Calculated properties

Task: estimate the r2SCAN+rVV10 result for Na$_{3}$Th$_{2}$PaTe$_{6}$ (C2/m).
Answer: distance to the convex hull 55 meV per atom, cohesive energy 4.38 eV per atom, total density of states (TDOS) at E$_{F}$ 0.35 per eV per atom, Sommerfeld parameter γ from the bare DOS at E$_{F}$ 9.8 mJ/(mol K²), mass density 6.64 g/cm³ and formation energy with SOC -1.208 eV per atom

Task: estimate the r2SCAN+rVV10 result for InSiSe$_{3}$ (P-31m).
Answer: heat capacity at 50 K and constant volume 42.5 J/(mol K), heat capacity at 100 K and constant volume 79.0 J/(mol K), heat capacity at 200 K and constant volume 105.0 J/(mol K), heat capacity at 298 K and constant volume 114.5 J/(mol K), heat capacity at 600 K and constant volume 122.0 J/(mol K) and heat capacity at 1000 K and constant volume 123.5 J/(mol K)

Q: What does DFT (r2SCAN) give for CeCoGe (P4/nmm)?
A: The distance to the convex hull is 9 meV per atom, the cohesive energy is 4.78 eV per atom, the total density of states (TDOS) at E$_{F}$ is 1.23 per eV per atom, the Sommerfeld parameter γ from the bare DOS at E$_{F}$ is 8.67 mJ/(mol K²) and the mass density is 7.68 g/cm³.

Q: What does DFT (r2SCAN) give for Ba3La2(CO3)5F2 (C2/m)?
A: The heat capacity at 50 K and constant volume is 113 J/(mol K), the heat capacity at 100 K and constant volume is 262 J/(mol K), the heat capacity at 200 K and constant volume is 386 J/(mol K), the heat capacity at 298 K and constant volume is 454 J/(mol K), the heat capacity at 600 K and constant volume is 570 J/(mol K) and the heat capacity at 1000 K and constant volume is 626 J/(mol K).

Task: estimate the PET-MAD, harmonic, on a structure that the potential relaxed and DFT didn't result for SrHf$_{2}$O$_{5}$ (P1).
Answer: first phononic band gap edge ratio from a machine-learned interatomic potential (upper/lower, 1 when there is no gap) 1, zero-point energy from a machine-learned potential 58.7 meV per atom and vibrational entropy at 298 K from a machine-learning potential 184.0 J/(mol K)

Task: estimate the DFT (r2SCAN) result for LiPa$_{2}$Pt$_{3}$ (C2/m).
Answer: distance to the convex hull 0.0 meV per atom, cohesive energy 6.20 eV per atom, total density of states (TDOS) at E$_{F}$ 0.88 per eV per atom, Sommerfeld parameter γ from the bare DOS at E$_{F}$ 12.48 mJ/(mol K²), mass density 15.02 g/cm³ and formation energy with SOC -0.996 eV per atom

Task: estimate the DFT (r2SCAN) result for Sc$_{2}$VInN (P4/mmm).
Answer: distance to the convex hull 38 meV per atom, cohesive energy 5.04 eV per atom, total density of states (TDOS) at E$_{F}$ 0.37 per eV per atom, Sommerfeld parameter γ from the bare DOS at E$_{F}$ 4.30 mJ/(mol K²) and mass density 5.47 g/cm³

Q: What does DFT (r2SCAN) give for Sr$_{3}$AgGa$_{2}$ (Cmmm)?
A: The distance to the convex hull is 91 meV per atom, the cohesive energy is 2.66 eV per atom, the total density of states (TDOS) at E$_{F}$ is 0.58 per eV per atom, the Sommerfeld parameter γ from the bare DOS at E$_{F}$ is 8.16 mJ/(mol K²) and the mass density is 4.82 g/cm³.

Task: estimate the DFT (r2SCAN) result for In$_{3}$AsSb$_{2}$ (P3m1).
Answer: lowest zone-center optical phonon frequency (negative if imaginary) 32.31 1/cm, direction-averaged CLTE at 300 K 6.069 10⁻⁶/K, Grüneisen constant γ at 300 K 0.711, molar heat capacity at constant pressure and 300 K 145.08 J/(mol K) and third-law entropy at 298.15 K 251.70 J/(mol K)

Task: estimate the DFT (r2SCAN) result for Sc$_{2}$NiSn$_{2}$ (C2/m).
Answer: distance to the convex hull 43 meV per atom, cohesive energy 4.47 eV per atom, total density of states (TDOS) at E$_{F}$ 0.77 per eV per atom, Sommerfeld parameter γ from the bare DOS at E$_{F}$ 9.15 mJ/(mol K²), mass density 6.28 g/cm³ and formation energy with SOC -0.623 eV per atom

Q: What does DFT (r2SCAN) give for Pd2Pt4Au (C2/m)?
A: The distance to the convex hull is 40 meV per atom, the cohesive energy is 4.92 eV per atom, the total density of states (TDOS) at E$_{F}$ is 1.53 per eV per atom, the Sommerfeld parameter γ from the bare DOS at E$_{F}$ is 25.27 mJ/(mol K²), the mass density is 18.27 g/cm³ and the formation energy with SOC is -0.021 eV per atom.

Task: estimate the DFT (r2SCAN) result for Ni$_{3}$As (Cmcm).
Answer: distance to the convex hull 40 meV per atom, cohesive energy 4.36 eV per atom, total density of states (TDOS) at E$_{F}$ 0.70 per eV per atom, Sommerfeld parameter γ from the bare DOS at E$_{F}$ 6.60 mJ/(mol K²) and mass density 8.80 g/cm³

Task: estimate the DFT (r2SCAN) result for Sc$_{2}$CrAl$_{3}$ (P6$_{3}$/mmc).
Answer: distance to the convex hull 0.0 meV per atom, cohesive energy 4.18 eV per atom, total density of states (TDOS) at E$_{F}$ 0.31 per eV per atom, Sommerfeld parameter γ from the bare DOS at E$_{F}$ 4.38 mJ/(mol K²) and mass density 3.44 g/cm³

Q: What does DFT (r2SCAN) give for V2Cr4Ga3C3 (C2/c)?
A: The distance to the convex hull is 23 meV per atom, the cohesive energy is 4.81 eV per atom, the total density of states (TDOS) at E$_{F}$ is 0.51 per eV per atom, the Sommerfeld parameter γ from the bare DOS at E$_{F}$ is 14.4 mJ/(mol K²) and the mass density is 6.69 g/cm³.

Q: What does PBEsol+DMFT give for TaTi$_{2}$S$_{4}$Se$_{2}$ (P3m1)?
A: The Sommerfeld coefficient is 7.218 mJ/(mol K²).

Q: What does DFT (r2SCAN) give for LaPd$_{2}$PtSi (I4mm)?
A: The distance to the convex hull is 0.0 meV per atom, the cohesive energy is 5.51 eV per atom, the total density of states (TDOS) at E$_{F}$ is 0.52 per eV per atom, the Sommerfeld parameter γ from the bare DOS at E$_{F}$ is 6.20 mJ/(mol K²), the mass density is 10.2 g/cm³ and the formation energy with SOC is -1.002 eV per atom.

Task: estimate the DFT (r2SCAN) result for Ti$_{3}$ZnC (Cmcm).
Answer: distance to the convex hull 0.0 meV per atom, cohesive energy 5.20 eV per atom, total density of states (TDOS) at E$_{F}$ 0.59 per eV per atom, Sommerfeld parameter γ from the bare DOS at E$_{F}$ 6.90 mJ/(mol K²) and mass density 5.23 g/cm³

Task: estimate the r2SCAN+U result for TiV$_{2}$O$_{6}$ (Cm).
Answer: S$_{vib}$(50 K) 4.5 J/(mol K), S$_{vib}$(100 K) 25.2 J/(mol K), S$_{vib}$(200 K) 85.5 J/(mol K), S$_{vib}$(298 K) 142.2 J/(mol K), S$_{vib}$(600 K) 272.7 J/(mol K) and S$_{vib}$(1000 K) 380.7 J/(mol K)

Q: What does PBEsol+DMFT at 600 K with a fixed double counting give for Mg$_{4}$Fe$_{9}$Cu$_{2}$Cd$_{3}$Al$_{10}$ (Pmmm) (double counting: fixed, bands: pbesol, kelvin: 600)?
A: The spectral weight on magnetic ions normalised to the total at the poorer edge of the DMFT energy gap, assigned 0 if there is no gap or a broad band sets it is 0.00 % and the electronic heat capacity coefficient by DMFT is 176 mJ/(mol K²).

Task: estimate the DFT (r2SCAN) result for ZrTaAl$_{2}$ (Pnma).
Answer: distance to the convex hull 113 meV per atom, cohesive energy 5.57 eV per atom, total density of states (TDOS) at E$_{F}$ 0.41 per eV per atom, Sommerfeld parameter γ from the bare DOS at E$_{F}$ 3.84 mJ/(mol K²), mass density 7.41 g/cm³ and formation energy with SOC -0.365 eV per atom

Q: What does PBEsol+DMFT give for LaCo (P63/mmc) (+0.5% biaxial strain in the (0001) plane)?
A: The Sommerfeld coefficient is 16.866 mJ/(mol K²).

Task: estimate the r2SCAN+U result for SrMg$_{14}$FeO$_{16}$ (Pmmm).
Answer: S$_{vib}$(50 K) 13 J/(mol K), S$_{vib}$(100 K) 77 J/(mol K), S$_{vib}$(200 K) 304 J/(mol K), S$_{vib}$(298 K) 522 J/(mol K), S$_{vib}$(600 K) 1008 J/(mol K) and S$_{vib}$(1000 K) 1398 J/(mol K)

Task: estimate the DFT (r2SCAN) result for Sc$_{6}$Ir$_{5}$Pt (Cmmm).
Answer: distance to the convex hull 15 meV per atom, cohesive energy 6.60 eV per atom, total density of states (TDOS) at E$_{F}$ 0.35 per eV per atom, Sommerfeld parameter γ from the bare DOS at E$_{F}$ 9.8 mJ/(mol K²), mass density 11.77 g/cm³ and formation energy with SOC -1.119 eV per atom

Q: What does DFT (r2SCAN) give for BaNi2Al2 (P4/nmm)?
A: The distance to the convex hull is 305 meV per atom, the cohesive energy is 3.94 eV per atom, the total density of states (TDOS) at E$_{F}$ is 0.57 per eV per atom, the Sommerfeld parameter γ from the bare DOS at E$_{F}$ is 6.75 mJ/(mol K²) and the mass density is 5.04 g/cm³.